Compound; Symmetry; Functional; Remark; Result
CuFeO(PO4); No. 15; r2SCANh; -; net moment per formula unit 0.00 μB
Ba2RhO4; No. 139; DFT (r2SCAN); -; total magnetic moment 1.13 μB per formula unit
ThP2; P21/m; DFT (r2SCAN); -; net moment per formula unit 0.00 μB
YHf3N4; No. 65; DFT (PBEsol); -; total spin moment 0.00 μB per formula unit
CuF2; I41/amd; DFT (r2SCAN); -; magnetic moment 0.00 μB/formula unit
ScSbO4; No. 13; DFT (r2SCAN); -; total spin moment per formula unit 0.00 μB
CsTaI6; No. 148; DFT (r2SCAN); -; total magnetic moment per formula unit 0.00 μB
AcNbO4; No. 9; hybrid DFT (HSE06); -; magnetic moment per formula unit 0.00 μB
KSr2Nb3Ru8Sn5; No. 123; DFT (r2SCAN); -; net moment 0.00 μB/formula unit
Y3H5Se; No. 129; r2SCAN+rVV10; -; net magnetic moment 0.00 μB/formula unit
MgAlSe2Br; No. 156; r2SCAN+rVV10; -; total magnetic moment per formula unit 0.00 Bohr magnetons
MnV5B8; No. 5; DFT (PBEsol); another spin order may be lower; total magnetic moment per formula unit 1.22 Bohr magnetons
NaCu7Ti2Se8; No. 216; hybrid DFT (HSE06); -; magnetic moment per formula unit 0.00 μB
Zn2Ga2S5; No. 81; r2SCAN+rVV10; -; total spin moment 0.00 μB/formula unit
ZnB2Se4; No. 82; r2SCAN+rVV10; -; magnetic moment 0.00 μB/formula unit
La12AgIn3; No. 123; DFT (r2SCAN); -; magnetic moment 0.37 μB/formula unit